CdZn3S4 (Pm) by SevenNet-l3i5 (machine-learned potential) => unit cell volume 346.3 Å³, number of atoms in the cell 16
ZrNbS2Te2 (P-6m2) by optB88-vdW => conventional cell volume (Z = 1) 147.4 Å³
InAg4Y5 (P4/mmm) by r²SCAN => cell volume V 243.9 Å³, number of atoms in the cell 10
Ta2Se5 (P2/m) by PBE => unit cell volume 201.4 Å³, number of atoms in the cell 7
W2Te3Se (P-6m2) by r2SCAN+rVV10 => unit cell volume 291.8 Å³, number of formula units Z 2
3R-NbSe2 by rVV10 => conventional cell volume (hexagonal axes) 205.3 Å³, number of atoms in the cell 9, volume per atom 22.82 Å³
Zr2BaPbO6 (P4/mmm) by r²SCAN => unit-cell volume 146.5 Å³, number of atoms in the cell 10, volume per atom 14.65 Å³
CaBa2Cl6 (I4/mmm) by PBE => volume of the conventional unit cell (18 atoms) 554.1 Å³
In2Al2PAs2Sb (Pmm2) by PBEsol+D3(BJ) => cell volume V (8 atoms) 202.3 Å³
YLa2O4Br (P4/mmm) by r²SCAN => unit-cell volume (Z = 1) 151.0 Å³
GdCu2 (Imma) by r²SCAN => cell volume V 215.3 Å³, number of formula units Z 4, volume per atom 17.94 Å³
Ba2LaNbO6 (I4/m) by HSE06 => conventional cell volume 320.7 Å³, number of atoms in the cell 20
GaZrRu2 (P4/mmm) by r²SCAN => unit cell volume (4 atoms) 61.08 Å³
IrRuCa2O6 (C2/m) by PET-OMat-S (machine-learned potential) => conventional cell volume (20 atoms) 230.2 Å³
AlIn3As4 (Cm) by PBEsol => cell volume V 428.4 Å³, number of formula units Z 2
α-SnSe (Pnma) by rev-vdW-DF2 => conventional cell volume (8 atoms) 218.8 Å³
RhTi3 (Cmcm) by PBEsol => volume of the unit cell 242.9 Å³, number of formula units Z 4
rutile SnO2 (P42/mnm) by r²SCAN => volume of the conventional unit cell 72.87 Å³, number of atoms in the cell 6, volume per atom 12.14 Å³
GaScN2 (P3m1) by PBEsol => conventional cell volume (4 atoms) 51.15 Å³
AlIrF6 (R-3) by optB88-vdW => unit-cell volume (hexagonal axes, Z = 3) 268.0 Å³, volume per atom 11.17 Å³
ZnS (P3m1) by r2SCAN+D3(BJ)-ATM => unit cell volume (Z = 10) 387.1 Å³, volume per atom 19.36 Å³
La7Fe2Pb (P4/mbm) by PBE => unit cell volume 605.4 Å³, number of formula units Z 2
MoWS4 (P-6m2) by rev-vdW-DF2 => volume of the unit cell (6 atoms) 107.5 Å³
YTeF (P6_3/mmc) by SevenNet-0 (machine-learned potential) => cell volume V 298.3 Å³, number of atoms in the cell 12, volume per atom 24.86 Å³
UBi2TlO8 (Cmmm) by r²SCAN => conventional cell volume 369.4 Å³, number of formula units Z 2, volume per atom 15.39 Å³
Na3SbSe4 (I-42m) by PET-OMAD-S (machine-learned potential) => cell volume (Z = 2) 522.5 Å³
Ni2SmB2C (I4/mmm) by PBEsol => cell volume 130.0 Å³, number of atoms in the cell 12
CdIn2O4 (Imma) by r²SCAN => unit cell volume (Z = 4) 386.4 Å³
HgBaF4 (R-3m) by r²SCAN => unit cell volume (hexagonal axes) 304.4 Å³, number of atoms in the cell 18
CdHgSSe (R3m) by PET-OMAD-S (machine-learned potential) => cell volume (hexagonal axes) 320.4 Å³, number of formula units Z 3, volume per atom 26.70 Å³
TaAg3Te4 (P-43m) by r2SCAN+rVV10 => unit cell volume 256.4 Å³, number of formula units Z 1
Cu2InGaTe4 (I-4) by r2SCAN+rVV10 => unit-cell volume 453.4 Å³, number of formula units Z 2